Computed values

We ran r²SCAN on ordered Ga0.875Al0.125P in F-43m (T = 300 K) and found that its phonon thermal conductivity is 63 W m⁻¹ K⁻¹, its lattice thermal conductivity κl in the absence of isotopic disorder is 67 W m⁻¹ K⁻¹, its lattice thermal conductivity at a grain size of 100 nm is 13 W m⁻¹ K⁻¹, its lattice thermal diffusivity αL is 36 mm²/s, its heat capacity at constant volume (Cv) is 1.76 MJ/(m³ K) and its heat-capacity-weighted anharmonic phonon linewidth as a percentage of frequency is 0.59.